According to r²SCAN, SnGaPdIrSr in P4/nmm has a bandgap calculated with spin–orbit coupling (SOC) of 0.00 eV.